{"formula": "C17H12FN3OS2", "sg": "P-1", "xc": "r²SCAN+rVV10", "unit-cell volume [Å³]": 727.2, "number of atoms in the cell": 72}
{"formula": "Mg3Sc2Fe", "sg": "P4/mmm", "xc": "DFT (PBEsol)", "unit cell volume [Å³]": 119.2, "number of atoms in the cell": 6, "volume per atom [Å³]": 19.87}
{"formula": "Pt4NiPdSi3", "sg": "Pm", "xc": "PET-OMat-S (machine-learned potential)", "cell volume V [Å³]": 127.8, "number of formula units Z": 1, "volume per atom [Å³]": 14.20}
{"formula": "HfMoAg", "sg": "P4/nmm", "xc": "DFT (r2SCAN)", "unit-cell volume [Å³]": 107.0, "number of atoms in the cell": 6}
{"formula": "GaSbSe", "sg": "Pm", "xc": "rVV10", "unit cell volume [Å³]": 181.9, "number of formula units Z": 2}
{"formula": "CaP", "sg": "P-6m2", "xc": "DFT (PBEsol)", "volume of the conventional unit cell (Z = 2) [Å³]": 93.64}
{"formula": "Al3InP2As2", "sg": "P1", "xc": "DFT (r2SCAN)", "unit-cell volume [Å³]": 365.6, "number of formula units Z": 2}
{"formula": "SrOsSi3", "sg": "I4mm", "xc": "DFT (r2SCAN)", "volume of the conventional unit cell [Å³]": 184.1, "number of formula units Z": 2, "volume per atom [Å³]": 18.41}
{"formula": "Hf2SSe3", "sg": "P3m1", "xc": "PBE+D3(BJ)", "volume of the conventional unit cell [Å³]": 141.7, "number of atoms in the cell": 6}
{"formula": "Mg26CrO27", "sg": "I4/mmm", "xc": "DFT (r2SCAN)", "cell volume V [Å³]": 1003, "number of atoms in the cell": 108}
{"formula": "CaV2F8", "sg": "I4/mmm", "xc": "PBE+U", "unit cell volume [Å³]": 272.1, "number of atoms in the cell": 22, "volume per atom [Å³]": 12.37}
{"formula": "YCoIn5", "sg": "P4/mmm", "xc": "DFT (PBEsol)", "unit cell volume [Å³]": 150.1, "number of formula units Z": 1}
{"formula": "Tl2CuRhCl6", "sg": "R3", "xc": "r²SCAN+rVV10", "volume of the unit cell (hexagonal axes, Z = 3) [Å³]": 712.8}
{"formula": "HfZr4O10", "sg": "I4/m", "xc": "SevenNet-l3i5 (machine-learned potential)", "volume of the unit cell [Å³]": 338.5, "number of formula units Z": 2}
{"formula": "Ni2Pt4AgAu3", "sg": "C2/m", "xc": "r²SCAN+rVV10", "unit cell volume [Å³]": 600.8, "number of atoms in the cell": 40}
{"formula": "beta1-Ni3Si", "xc": "PET-OMAD-S (machine-learned potential)", "unit cell volume [Å³]": 41.49, "number of formula units Z": 1}
{"formula": "NaAgS", "sg": "Cmcm", "xc": "HSEsol", "unit cell volume (12 atoms) [Å³]": 248.2}
{"formula": "Sn4S3Se", "sg": "I4/mmm", "xc": "PET-MAD-S 1.6 (machine-learned potential)", "volume of the conventional unit cell [Å³]": 406.8, "number of formula units Z": 2, "volume per atom [Å³]": 25.42}
{"formula": "PbPd2O3", "sg": "Cmmm", "xc": "DFT (PBEsol)", "conventional cell volume [Å³]": 174.7, "number of atoms in the cell": 12}
{"formula": "CdI2-type SiS2", "xc": "HSE06+D3", "volume of the conventional unit cell (3 atoms) [Å³]": 54.84}
{"formula": "InAl4P5", "sg": "I-4", "xc": "DFT (r2SCAN)", "unit cell volume [Å³]": 429.1, "number of formula units Z": 2}
{"formula": "CsTlAgCl4", "sg": "Cmcm", "xc": "r²SCAN+rVV10", "cell volume (28 atoms) [Å³]": 827.4, "volume per atom [Å³]": 29.55}
{"formula": "MgV2O5", "sg": "Cmcm", "xc": "DFT (r2SCAN)", "volume of the conventional unit cell (32 atoms) [Å³]": 403.5}
{"formula": "Hf3FeRh2", "sg": "P4/mmm", "xc": "MACE-MPA-0 (machine-learned potential)", "cell volume V [Å³]": 100.6, "number of formula units Z": 1}
{"formula": "SrCu2Se4", "sg": "I41/a", "xc": "DFT (r2SCAN)", "unit cell volume (28 atoms) [Å³]": 686.3, "volume per atom [Å³]": 24.51}
{"formula": "ScCo2", "sg": "Fd-3m", "xc": "DFT (PBEsol)", "unit cell volume [Å³]": 307.0, "number of atoms in the cell": 24}
{"formula": "rock salt YS", "sg": "Fm-3m", "xc": "revTPSS", "unit-cell volume [Å³]": 167.4, "number of formula units Z": 4, "volume per atom [Å³]": 20.93}
{"formula": "NaMn4AsSe3", "sg": "P1", "xc": "r²SCAN+rVV10", "cell volume (Z = 1) [Å³]": 221.0}
{"formula": "Ba2Ta5O9", "sg": "P4/mmm", "xc": "DFT (r2SCAN)", "unit cell volume (Z = 1) [Å³]": 212.3}
{"formula": "Cr3Co", "sg": "Pm-3n", "xc": "DFT (PBEsol)", "unit cell volume [Å³]": 87.67, "number of formula units Z": 2}
{"formula": "CuCd4As3", "sg": "P-6m2", "xc": "MACE-MPA-0 (machine-learned potential)", "remark": "doubtful: it relaxed to a cell whose proportions differ from the given one's by over 8%", "cell volume (8 atoms) [Å³]": 190.2}
{"formula": "ZnO", "sg": "P3m1", "xc": "r²SCAN+D3(BJ)", "volume of the conventional unit cell [Å³]": 140.3, "number of formula units Z": 6, "volume per atom [Å³]": 11.69}